Formula & Symmetry & System & Method & Result \\
\hline
K3 Mo2 Np1 O10 & P$\bar{1}$ & - & r²SCAN & magnetization M 0.00 μB/atom \\
Cu1 Pt2 Sc4 Zn1 & R$\bar{3}$m & - & r²SCAN & occupation n_3d per Zn atom 9.9; centroid of the occupied Zn 3d PDOS (E$_{F}$ = 0) -7.48 eV \\
Br2 Cl4 Cs2 Np1 & I4/mmm & - & r²SCAN+rVV10 & electron mass m* in the basal (ab) plane 9.4 m_e; electron effective mass m$_{e}$* along the c direction 4.4 m_e \\
Bi1 Fr3 & - & (110) film, thickness of about 10 Å, with substitution of the outermost Fr by Na & HISS & WF 2.98 eV \\